Calculated properties

Within r2SCAN + spin-orbit coupling, electron transport in ordered Mg0.5Cd0.5Te (Pmn21, orthorhombic) is found to have a 300 K Seebeck coefficient when doped to 1e+18 carriers per cubic centimeter of -265 μV/K, a 300 K Seebeck coefficient when doped to 1e+19 carriers per cubic centimeter of -102 μV/K and a 300 K Seebeck coefficient when doped to 1e+20 carriers per cubic centimeter of -27 μV/K.
Within r2SCAN + spin-orbit coupling, valence-band holes in Tl3SbS4 (P-1, triclinic) is found to have a 300 K Seebeck coefficient when doped to 1e+18 carriers per cubic centimeter of 591 μV/K, a 300 K Seebeck coefficient when doped to 1e+19 carriers per cubic centimeter of 394 μV/K, a 300 K Seebeck coefficient when doped to 1e+20 carriers per cubic centimeter of 200 μV/K and a 300 K Seebeck coefficient when doped to 1e+21 carriers per cubic centimeter of 47 μV/K.
Electron transport in KYSiS4 (P21, monoclinic) was studied in r2SCAN + spin-orbit coupling, where its 300 K Seebeck coefficient when doped to 1e+18 carriers per cubic centimeter equals -586 μV/K, its 300 K Seebeck coefficient when doped to 1e+19 carriers per cubic centimeter equals -388 μV/K, its 300 K Seebeck coefficient when doped to 1e+20 carriers per cubic centimeter equals -193 μV/K and its 300 K Seebeck coefficient when doped to 1e+21 carriers per cubic centimeter equals -31 μV/K.
Valence-band holes in Ba2MgB2S6 (C2/m, monoclinic) was studied in HSE06 + spin-orbit coupling, where its 300 K Seebeck coefficient when doped to 1e+18 carriers per cubic centimeter equals 577 μV/K, its 300 K Seebeck coefficient when doped to 1e+19 carriers per cubic centimeter equals 379 μV/K, its 300 K Seebeck coefficient when doped to 1e+20 carriers per cubic centimeter equals 184 μV/K and its 300 K Seebeck coefficient when doped to 1e+21 carriers per cubic centimeter equals 44 μV/K.
Within HSE06 + spin-orbit coupling, holes in Cs2PdF6 (Fm-3m) (remark: The holes are so heavy that they may hop rather than move in bands, which the calculation assumes) is found to have a 300 K Seebeck coefficient when doped to 1e+18 carriers per cubic centimeter of 812 μV/K, a 300 K Seebeck coefficient when doped to 1e+19 carriers per cubic centimeter of 614 μV/K, a 300 K Seebeck coefficient when doped to 1e+20 carriers per cubic centimeter of 416 μV/K and a 300 K Seebeck coefficient when doped to 1e+21 carriers per cubic centimeter of 226 μV/K.
Within HSE06 + spin-orbit coupling, electrons in BaSr3Zr4O12 (Pm) is found to have a 300 K Seebeck coefficient when doped to 1e+18 carriers per cubic centimeter of -485 μV/K, a 300 K Seebeck coefficient when doped to 1e+19 carriers per cubic centimeter of -293 μV/K, a 300 K Seebeck coefficient when doped to 1e+20 carriers per cubic centimeter of -143 μV/K and a 300 K Seebeck coefficient when doped to 1e+21 carriers per cubic centimeter of -58 μV/K.
Within HSE06 + spin-orbit coupling, electron transport in AgCd2AlTe4 (I-42m, tetragonal) is found to have a 300 K Seebeck coefficient when doped to 1e+18 carriers per cubic centimeter of -229 μV/K, a 300 K Seebeck coefficient when doped to 1e+19 carriers per cubic centimeter of -80 μV/K and a 300 K Seebeck coefficient when doped to 1e+20 carriers per cubic centimeter of -22 μV/K.
Holes in Ba(OH)I (Pnma) was studied in HSE06 + spin-orbit coupling, where its 300 K Seebeck coefficient when doped to 1e+18 carriers per cubic centimeter equals 545 μV/K, its 300 K Seebeck coefficient when doped to 1e+19 carriers per cubic centimeter equals 351 μV/K, its 300 K Seebeck coefficient when doped to 1e+20 carriers per cubic centimeter equals 185 μV/K and its 300 K Seebeck coefficient when doped to 1e+21 carriers per cubic centimeter equals 100 μV/K.
Within r2SCAN + spin-orbit coupling, holes in C8H6CdClN3O3S (P21) is found to have a 300 K Seebeck coefficient when doped to 1e+18 carriers per cubic centimeter of 671 μV/K, a 300 K Seebeck coefficient when doped to 1e+19 carriers per cubic centimeter of 473 μV/K, a 300 K Seebeck coefficient when doped to 1e+20 carriers per cubic centimeter of 275 μV/K and a 300 K Seebeck coefficient when doped to 1e+21 carriers per cubic centimeter of 79 μV/K.
Within r2SCAN + spin-orbit coupling, valence-band holes in SrWN3 (P1, triclinic) (remark: The undoped crystal's own electrons and holes change the coefficient by 10 μV/K or more up to 10¹⁸ per cm³ at 900 K, and the second set's often at heavier doping and lower temperature too. Those values hang on the gap, and on giving electrons and holes the same relaxation time. r2SCAN usually makes a gap too narrow. HSE06 gives these bands a gap of 1.92 eV) is found to have a 300 K Seebeck coefficient when doped to 1e+18 carriers per cubic centimeter of 680 μV/K, a 300 K Seebeck coefficient when doped to 1e+19 carriers per cubic centimeter of 482 μV/K, a 300 K Seebeck coefficient when doped to 1e+20 carriers per cubic centimeter of 286 μV/K and a 300 K Seebeck coefficient when doped to 1e+21 carriers per cubic centimeter of 104 μV/K.
Within r2SCAN + spin-orbit coupling, electron transport in pseudobrookite Sc2TiO5 is found to have a 300 K Seebeck coefficient when doped to 1e+18 carriers per cubic centimeter of -753 μV/K, a 300 K Seebeck coefficient when doped to 1e+19 carriers per cubic centimeter of -555 μV/K, a 300 K Seebeck coefficient when doped to 1e+20 carriers per cubic centimeter of -358 μV/K and a 300 K Seebeck coefficient when doped to 1e+21 carriers per cubic centimeter of -173 μV/K.
Within r2SCAN + spin-orbit coupling, valence-band holes in Li2SnF6 (P42/mnm, tetragonal) is found to have a 300 K Seebeck coefficient when doped to 1e+18 carriers per cubic centimeter of 646 μV/K, a 300 K Seebeck coefficient when doped to 1e+19 carriers per cubic centimeter of 449 μV/K, a 300 K Seebeck coefficient when doped to 1e+20 carriers per cubic centimeter of 255 μV/K and a 300 K Seebeck coefficient when doped to 1e+21 carriers per cubic centimeter of 94 μV/K.
Within HSE06 + spin-orbit coupling, electrons in CaZn2(PO4)2 (P-1) is found to have a 300 K Seebeck coefficient when doped to 1e+18 carriers per cubic centimeter of -408 μV/K, a 300 K Seebeck coefficient when doped to 1e+19 carriers per cubic centimeter of -217 μV/K and a 300 K Seebeck coefficient when doped to 1e+20 carriers per cubic centimeter of -71 μV/K.
Valence-band holes in LaBiO2Te (I4mm, tetragonal) was studied in HSE06 + spin-orbit coupling, where its 300 K Seebeck coefficient when doped to 1e+18 carriers per cubic centimeter equals 670 μV/K, its 300 K Seebeck coefficient when doped to 1e+19 carriers per cubic centimeter equals 471 μV/K, its 300 K Seebeck coefficient when doped to 1e+20 carriers per cubic centimeter equals 274 μV/K and its 300 K Seebeck coefficient when doped to 1e+21 carriers per cubic centimeter equals 91 μV/K.
Within HSE06 + spin-orbit coupling, electron transport in AgOCN (P21/m, monoclinic) is found to have a 300 K Seebeck coefficient when doped to 1e+18 carriers per cubic centimeter of -585 μV/K, a 300 K Seebeck coefficient when doped to 1e+19 carriers per cubic centimeter of -388 μV/K, a 300 K Seebeck coefficient when doped to 1e+20 carriers per cubic centimeter of -203 μV/K and a 300 K Seebeck coefficient when doped to 1e+21 carriers per cubic centimeter of -79 μV/K.
Electron transport in BiIn2Te4 (P4/nnc, tetragonal) was studied in HSE06 + spin-orbit coupling, where its 300 K Seebeck coefficient when doped to 1e+18 carriers per cubic centimeter equals -655 μV/K, its 300 K Seebeck coefficient when doped to 1e+19 carriers per cubic centimeter equals -456 μV/K, its 300 K Seebeck coefficient when doped to 1e+20 carriers per cubic centimeter equals -256 μV/K and its 300 K Seebeck coefficient when doped to 1e+21 carriers per cubic centimeter equals -58 μV/K.
Electron transport in alpha-Y2Si2O7 (P-1, triclinic) was studied in r2SCAN + spin-orbit coupling, where its 300 K Seebeck coefficient when doped to 1e+18 carriers per cubic centimeter equals -435 μV/K, its 300 K Seebeck coefficient when doped to 1e+19 carriers per cubic centimeter equals -242 μV/K, its 300 K Seebeck coefficient when doped to 1e+20 carriers per cubic centimeter equals -80 μV/K and its 300 K Seebeck coefficient when doped to 1e+21 carriers per cubic centimeter equals -18 μV/K.
Valence-band holes in AgAlP2S6 (C2, monoclinic) was studied in r2SCAN + spin-orbit coupling, where its 300 K Seebeck coefficient when doped to 1e+18 carriers per cubic centimeter equals 528 μV/K, its 300 K Seebeck coefficient when doped to 1e+19 carriers per cubic centimeter equals 334 μV/K, its 300 K Seebeck coefficient when doped to 1e+20 carriers per cubic centimeter equals 176 μV/K and its 300 K Seebeck coefficient when doped to 1e+21 carriers per cubic centimeter equals 89 μV/K.
Electron transport in hexagonal YGaO3 (P63cm, hexagonal) was studied in HSE06 + spin-orbit coupling, where its 300 K Seebeck coefficient when doped to 1e+18 carriers per cubic centimeter equals -374 μV/K, its 300 K Seebeck coefficient when doped to 1e+19 carriers per cubic centimeter equals -185 μV/K and its 300 K Seebeck coefficient when doped to 1e+20 carriers per cubic centimeter equals -56 μV/K.
Within HSE06 + spin-orbit coupling, valence-band holes in 2H-MoS2 (P63/mmc, hexagonal) is found to have a 300 K Seebeck coefficient when doped to 1e+18 carriers per cubic centimeter of 446 μV/K, a 300 K Seebeck coefficient when doped to 1e+19 carriers per cubic centimeter of 251 μV/K, a 300 K Seebeck coefficient when doped to 1e+20 carriers per cubic centimeter of 91 μV/K and a 300 K Seebeck coefficient when doped to 1e+21 carriers per cubic centimeter of 22 μV/K.
Valence-band holes in RuAl2 (I4/mmm, tetragonal) was studied in r2SCAN + spin-orbit coupling (remark: The undoped crystal's own electrons and holes change the coefficient by 10 μV/K or more up to 10¹⁹ per cm³ at 300 K, up to 10²⁰ at 600 K and up to 10²⁰ at 900 K, and the second set's often at heavier doping and lower temperature too. Those values hang on the overlap, and on giving electrons and holes the same relaxation time. HSE06 gives these bands a gap of 0.45 eV), where its 300 K Seebeck coefficient when doped to 1e+18 carriers per cubic centimeter equals 42 μV/K, its 300 K Seebeck coefficient when doped to 1e+19 carriers per cubic centimeter equals 49 μV/K, its 300 K Seebeck coefficient when doped to 1e+20 carriers per cubic centimeter equals 72 μV/K and its 300 K Seebeck coefficient when doped to 1e+21 carriers per cubic centimeter equals 40 μV/K.
Valence-band holes in LuBiO3 (Pnma, orthorhombic) was studied in HSE06 + spin-orbit coupling, where its 300 K Seebeck coefficient when doped to 1e+18 carriers per cubic centimeter equals 570 μV/K, its 300 K Seebeck coefficient when doped to 1e+19 carriers per cubic centimeter equals 374 μV/K, its 300 K Seebeck coefficient when doped to 1e+20 carriers per cubic centimeter equals 188 μV/K and its 300 K Seebeck coefficient when doped to 1e+21 carriers per cubic centimeter equals 69 μV/K.
Within HSE06 + spin-orbit coupling, valence-band holes in As2Te3O11 (P-1, triclinic) is found to have a 300 K Seebeck coefficient when doped to 1e+18 carriers per cubic centimeter of 633 μV/K, a 300 K Seebeck coefficient when doped to 1e+19 carriers per cubic centimeter of 435 μV/K, a 300 K Seebeck coefficient when doped to 1e+20 carriers per cubic centimeter of 243 μV/K and a 300 K Seebeck coefficient when doped to 1e+21 carriers per cubic centimeter of 92 μV/K.
Valence-band holes in WO3 (Pbcm, orthorhombic) was studied in HSE06 + spin-orbit coupling, where its 300 K Seebeck coefficient when doped to 1e+18 carriers per cubic centimeter equals 660 μV/K, its 300 K Seebeck coefficient when doped to 1e+19 carriers per cubic centimeter equals 462 μV/K, its 300 K Seebeck coefficient when doped to 1e+20 carriers per cubic centimeter equals 264 μV/K and its 300 K Seebeck coefficient when doped to 1e+21 carriers per cubic centimeter equals 90 μV/K.
Valence-band holes in MoN2 (P-6m2, hexagonal) was studied in r2SCAN + spin-orbit coupling (remark: The undoped crystal's own electrons and holes change the coefficient by 10 μV/K or more up to 10¹⁸ per cm³ at 900 K, and the second set's often at heavier doping and lower temperature too. Those values hang on the gap, and on giving electrons and holes the same relaxation time. r2SCAN usually makes a gap too narrow. HSE06 gives these bands a gap of 1.17 eV), where its 300 K Seebeck coefficient when doped to 1e+18 carriers per cubic centimeter equals 389 μV/K, its 300 K Seebeck coefficient when doped to 1e+19 carriers per cubic centimeter equals 203 μV/K, its 300 K Seebeck coefficient when doped to 1e+20 carriers per cubic centimeter equals 84 μV/K and its 300 K Seebeck coefficient when doped to 1e+21 carriers per cubic centimeter equals 36 μV/K.
Electrons in TbPO4 (I41/amd) was studied in hybrid DFT (HSE06), where its 300 K Seebeck coefficient when doped to 1e+18 carriers per cubic centimeter equals -667 μV/K, its 300 K Seebeck coefficient when doped to 1e+19 carriers per cubic centimeter equals -469 μV/K, its 300 K Seebeck coefficient when doped to 1e+20 carriers per cubic centimeter equals -275 μV/K and its 300 K Seebeck coefficient when doped to 1e+21 carriers per cubic centimeter equals -108 μV/K.
Within HSE06 + spin-orbit coupling, electron transport in SrLaMgNbO6 (I-4, tetragonal) is found to have a 300 K Seebeck coefficient when doped to 1e+18 carriers per cubic centimeter of -710 μV/K, a 300 K Seebeck coefficient when doped to 1e+19 carriers per cubic centimeter of -512 μV/K, a 300 K Seebeck coefficient when doped to 1e+20 carriers per cubic centimeter of -315 μV/K and a 300 K Seebeck coefficient when doped to 1e+21 carriers per cubic centimeter of -131 μV/K.
Within HSE06 + spin-orbit coupling, electron transport in BiTa3O9 (P21/m, monoclinic) is found to have a 300 K Seebeck coefficient when doped to 1e+18 carriers per cubic centimeter of -693 μV/K, a 300 K Seebeck coefficient when doped to 1e+19 carriers per cubic centimeter of -496 μV/K, a 300 K Seebeck coefficient when doped to 1e+20 carriers per cubic centimeter of -306 μV/K and a 300 K Seebeck coefficient when doped to 1e+21 carriers per cubic centimeter of -142 μV/K.
Within r2SCAN + spin-orbit coupling, valence-band holes in Cs2PdI2Cl4 (I4/mmm, tetragonal) (remark: The undoped crystal's own electrons and holes change the coefficient by 10 μV/K or more up to 10¹⁸ per cm³ at 600 K and up to 10¹⁹ at 900 K, and the second set's often at heavier doping and lower temperature too. Those values, of which some even have their sign reversed, hang on the gap, and on giving electrons and holes the same relaxation time. r2SCAN usually makes a gap too narrow. HSE06 gives these bands a gap of 1.30 eV) is found to have a 300 K Seebeck coefficient when doped to 1e+18 carriers per cubic centimeter of 546 μV/K, a 300 K Seebeck coefficient when doped to 1e+19 carriers per cubic centimeter of 351 μV/K, a 300 K Seebeck coefficient when doped to 1e+20 carriers per cubic centimeter of 178 μV/K and a 300 K Seebeck coefficient when doped to 1e+21 carriers per cubic centimeter of 68 μV/K.
Within HSE06 + spin-orbit coupling, electron transport in Bi12SiO20 (I23, cubic) is found to have a 300 K Seebeck coefficient when doped to 1e+18 carriers per cubic centimeter of -538 μV/K, a 300 K Seebeck coefficient when doped to 1e+19 carriers per cubic centimeter of -341 μV/K, a 300 K Seebeck coefficient when doped to 1e+20 carriers per cubic centimeter of -156 μV/K and a 300 K Seebeck coefficient when doped to 1e+21 carriers per cubic centimeter of -42 μV/K.
Within r2SCAN + spin-orbit coupling, valence-band holes in Na3MoO3F3 (R3, rhombohedral) (remark: The holes are so heavy that they may hop rather than move in bands, which the calculation assumes) is found to have a 300 K Seebeck coefficient when doped to 1e+18 carriers per cubic centimeter of 819 μV/K, a 300 K Seebeck coefficient when doped to 1e+19 carriers per cubic centimeter of 620 μV/K, a 300 K Seebeck coefficient when doped to 1e+20 carriers per cubic centimeter of 422 μV/K and a 300 K Seebeck coefficient when doped to 1e+21 carriers per cubic centimeter of 221 μV/K.
Electron transport in Rb2Si4O9 (P63/m, hexagonal) was studied in r2SCAN + spin-orbit coupling, where its 300 K Seebeck coefficient when doped to 1e+18 carriers per cubic centimeter equals -388 μV/K, its 300 K Seebeck coefficient when doped to 1e+19 carriers per cubic centimeter equals -198 μV/K and its 300 K Seebeck coefficient when doped to 1e+20 carriers per cubic centimeter equals -60 μV/K.